Simulation summary

Pt₁₂TaY₃ (P4/mmm) / DFT (r2SCAN) / conventional cell volume (16 atoms): 268.6 Å³
K2PmScSe4 (P2/m) / r²SCAN+rVV10 / unit cell volume (Z = 1): 223.5 Å³
Rh₆WTa (P4/mmm) / vdW-DF-cx / volume of the unit cell (Z = 1): 112.9 Å³
HoCoIn5 (P4/mmm) / DFT (r2SCAN) / unit cell volume (7 atoms): 152.6 Å³
scheelite ReRbO₄ / DFT (PBE) / unit cell volume (Z = 4): 485.1 Å³
Ti7CN6 (R-3m) / PET-MAD-S 1.6 (machine-learned potential) / unit cell volume (hexagonal axes): 405.2 Å³ / number of formula units Z: 3 / volume per atom: 9.648 Å³
antifluorite Mg2Sn (Fm-3m) / PET-OMat-S (machine-learned potential) / unit cell volume: 315.2 Å³ / number of formula units Z: 4
GaBr (Fm3̄m) / r²SCAN+rVV10 / conventional cell volume (8 atoms): 237.6 Å³ / volume per atom: 29.70 Å³
AlMnSi (I4mm) / DFT (r2SCAN) / unit cell volume: 71.28 Å³ / number of formula units Z: 2
ordered Sr₀.₅Ca₀.₅SnO₃ (Fm3̄m) / DFT (PBEsol) / unit cell volume: 525.7 Å³ / number of atoms in the cell: 40
Sr₂Sb₂O₂Se₃ (C2/m) / DFT (PBE) / volume of the conventional unit cell (Z = 2): 441.9 Å³
Al₃As₂Se (P3̄m1) / DFT (PBEsol) / unit cell volume (Z = 1): 111.3 Å³
Bi2Ge2O7 (C2/m) / MACE-MPA-0 (machine-learned potential) / unit cell volume (22 atoms): 340.4 Å³ / volume per atom: 15.47 Å³
Rb2Sb2STe3 (P1) / DFT (r2SCAN) / cell volume V (8 atoms): 330.8 Å³ / volume per atom: 41.34 Å³
CdBiO₂Cl (P2₁/m) / LAK / unit cell volume (Z = 2): 198.8 Å³
CuInF₂Cl₂ (P4mm) / PBE+D3(BJ) / unit cell volume: 102.2 Å³ / number of atoms in the cell: 6 / volume per atom: 17.03 Å³
Ni3Zn3GaSb (Amm2) / DFT (PBEsol) / cell volume (16 atoms): 215.9 Å³
InTa₃ (P4/mmm) / SG4 / cell volume (Z = 1): 73.70 Å³
KLi2NbS4 (I-42m) / HSEsol / cell volume: 368.2 Å³ / number of atoms in the cell: 16
ordered In₀.₂₅Ga₀.₂₅Al₀.₅As₀.₂₅P₀.₂₅Sb₀.₅ (P1) / MACE-MPA-0 (machine-learned potential) / volume of the conventional unit cell (8 atoms): 216.9 Å³
Nb₃Mo₅ (P4/mmm) / r²SCAN+D3(BJ)-ATM / conventional cell volume (Z = 1): 130.4 Å³ / volume per atom: 16.30 Å³
Pt₆Co₂V (C2/m) / DFT (r2SCAN) / unit cell volume (Z = 2): 256.1 Å³ / volume per atom: 14.23 Å³
Sr2CuFeO3S (P4/nmm) / DFT (PBEsol) / unit cell volume: 229.6 Å³ / number of formula units Z: 2
Pd (Fm3̄m) / DFT (r2SCAN) / unit-cell volume: 59.88 Å³ / number of atoms in the cell: 4 / volume per atom: 14.97 Å³